First-principles data

Y6Ag4Hg3O14 (P63/m) by r²SCAN → net magnetic moment 0.00 μB per formula unit
Am₄AsP₃ (Pm3̄m) by LDA (remark: another spin order may be lower) → magnetic moment per formula unit 23.97 μB
RbAs (P2₁2₁2₁) by r²SCAN+rVV10 → total spin moment 0.00 μB per formula unit
Sc2Mo (P4/nmm) by GGA-PBEsol → magnetic moment 0.00 μB per formula unit
TiVO₄ (P2₁) by GGA-PBEsol → magnetic moment 0.95 μB/formula unit
Hf₃₆CoSi₁₇C₁₈ (Amm2) by r²SCAN (remark: the magnetic order is undecided) → net magnetic moment per f.u. 0.00 μB
cadmium diphosphide (Pna2₁) by HSE06 → magnetic moment 0.00 μB/formula unit
In2BiTe (P-3m1) by r²SCAN → net moment per formula unit 0.00 μB
V₆FeGe (Pm3̄) by r²SCAN → magnetic moment 0.00 μB/formula unit
Cs4RuO4 (C2/m) by r²SCAN (remark: other calculations of this phase find no net moment) → magnetic moment 2.00 μB per formula unit
perovskite BaZrS3 (Pnma) by HSEsol → total magnetic moment 0.00 μB/formula unit
SbSiAsO₆ (P312) by r²SCAN+D4 → total spin moment per formula unit 0.00 μB